Computed values

Within DFT-PBEsol, Pb$_{5}$S$_{2}$Se$_{3}$ (No. 160) is found to have a volume of the unit cell (hexagonal axes) of 1049 Å³ and a number of formula units Z of 3. Li$_{4}$Sc$_{3}$InTe$_{8}$ (No. 12) was studied in DFT-PBEsol, where its volume of the unit cell equals 800.8 Å³, its number of formula units Z equals 2 and its volume per atom equals 25.03 Å³. Within DFT (LDA), InGaPAs (No. 6) is found to have a volume of the unit cell of 186.5 Å³ and a number of formula units Z of 2. TlGaS$_{2}$ (No. 187) was studied in PET-OMAD-S+D3(BJ) (machine-learned potential), where its volume of the unit cell equals 183.0 Å³ and its number of formula units Z equals 2. Within MACE-MPA-0 (machine-learned potential), Sc$_{4}$HfZrIn$_{2}$ (No. 139) is found to have a volume of the unit cell of 367.7 Å³ and a number of formula units Z of 2. Within DFT-PBEsol, HfVO$_{4}$ (No. 109) is found to have a volume of the unit cell of 267.5 Å³ and a number of formula units Z of 4. Within DFT-PBEsol, antiperovskite La$_{3}$AlC is found to have a volume of the unit cell (Z = 1) of 135.4 Å³. Within DFT (r2SCAN), CuScO (No. 147) is found to have a volume of the unit cell (Z = 24) of 954.0 Å³ and a volume per atom of 13.25 Å³. PoO(OH)$_{2}$ (No. 19) was studied in r2SCAN+rVV10, where its volume of the unit cell (Z = 4) equals 253.2 Å³. ordered Ga$_{0.25}$Al$_{0.75}$As (No. 215) was studied in HSEsol, where its volume of the unit cell (8 atoms) equals 179.8 Å³. RuP (Pnma) was studied in DFT (r2SCAN), where its volume of the unit cell equals 107.8 Å³ and its number of atoms in the cell equals 8. Within r2SCAN+rVV10, Zn3PBr2Cl (Pm) is found to have a volume of the unit cell (7 atoms) of 175.6 Å³. Sc4InN5 (I4/mmm) was studied in PET-MAD-S 1.6+D3(BJ) (machine-learned potential), where its volume of the unit cell equals 228.2 Å³, its number of atoms in the cell equals 20 and its volume per atom equals 11.41 Å³. MgCu$_{2}$I$_{4}$ (No. 121) was studied in DFT (r2SCAN), where its volume of the unit cell equals 456.8 Å³, its number of atoms in the cell equals 14 and its volume per atom equals 32.63 Å³. CsRb$_{3}$Li$_{2}$In$_{2}$Cl$_{12}$ (No. 160) was studied in DFT (r2SCAN), where its volume of the unit cell (hexagonal axes, 60 atoms) equals 1623 Å³. Within rev-vdW-DF2, Fe7Co2 (P-3m1) is found to have a volume of the unit cell of 101.7 Å³, a number of atoms in the cell of 9 and a volume per atom of 11.30 Å³.